Computed values

We ran r2SCAN on La2Ni3RhGa4 (#115) and found that its La 5d orbital occupancy per atom is 2.2, its centroid of the occupied La 5d PDOS (EF = 0) is -2.65 eV, its La 4f orbital occupancy per atom is 0.2, its centroid of the occupied La 4f PDOS (EF = 0) is -1.70 eV, its Ni 3d orbital occupancy per atom is 8.9 and its centroid of the occupied Ni 3d PDOS (EF = 0) is -1.85 eV.

When Ce2AmO6 (#164) is calculated with r2SCAN, the Ce 5d orbital occupancy per atom is 1.3, the centroid of the occupied Ce 5d PDOS (EF = 0) is -3.81 eV, the Ce 4f orbital occupancy per atom is 0.9, the centroid of the occupied Ce 4f PDOS (EF = 0) is -2.26 eV, the Am 6d orbital occupancy per atom is 1.2 and the centroid of the occupied Am 6d PDOS (EF = 0) is -3.98 eV.